Simulation summary

Within r2SCAN+rVV10 shifted to the HSE06 gap, Zn3PBr2Cl (Pm) is found to have a direct absorption onset at α = 1 μm⁻¹ of 3.33 eV, a calculated blueshift of the absorption onset from the bandgap of 0.50 eV, a direct absorption onset at α = 10 μm⁻¹ of 4.32 eV, a direct contribution to the absorption coefficient at 589 nm of 0.00 per μm and a maximum theoretical PV efficiency for a 0.5-micrometer-thick absorber (direct absorption only) of 3.2 %.
Within r2SCAN shifted to the HSE06 gap, monoclinic Ca<sub>2</sub>ScF<sub>7</sub> (No. 14) is found to have a direct absorption onset at α = 1 μm⁻¹ of 9.09 eV, a calculated blueshift of the absorption onset from the bandgap of 0.04 eV, a direct absorption onset at α = 10 μm⁻¹ of 9.50 eV, a direct contribution to the absorption coefficient at 589 nm of 0.00 per μm and a maximum theoretical PV efficiency for a 0.5-micrometer-thick absorber (direct absorption only) of 0.0 %.